Compound; Space group; Method; E_hull [meV/atom]; E_coh [eV atom⁻¹]; Density of states at the Fermi energy [per eV per atom]; Bare Sommerfeld coefficient [mJ/(mol K²)]; Density ρ [g/cm^3]; DFT+SOC formation energy [eV atom⁻¹]
ScTa2P6O21; P21/c, monoclinic; r2SCAN; 15; 5.99; 0.13; 9.3; 3.74; -2.659